{"compound": "In3Se4", "space_group": "R-3m, rhombohedral", "system": "external pressure of 4 GPa", "method": "optB86b-vdW", "density of states within about 0.2 eV of the Fermi level [states/eV per atom]": 0.164}
{"compound": "Zr3Al3C5", "space_group": "P6_3/mmc, hexagonal", "method": "DFT-r2SCAN", "interband ε2 (0.5 eV)": 0.00, "interband ε2 (0.75 eV)": 0.00, "interband ε2 (1 eV)": 0.11, "interband ε2 (1.25 eV)": 2.8, "interband ε2 (1.5 eV)": 19, "interband ε2 (2 eV)": 7.1}